spinel ZnFe2O4 (Fd-3m) by G0W0@HSE06 => smallest direct QP gap between same-spin bands from one-shot GW on HSE06 3.73 eV, CBM spin splitting ΔE_CBM (G₀W₀/HSE06) 0.00 eV, G0W0 quasiparticle band gap with an HSE06 starting point 3.71 eV, splitting between majority- and minority-spin valence band edges in HSE06-based G0W0 0.00 eV [expt.: band gap = 1.96 eV]